DFT results

- tetragonal ZnAlZr (space group I4mm, no. 107): DFT (r2SCAN) volume of the unit cell (Z = 2) 104.2 Å³, volume per atom 17.36 Å³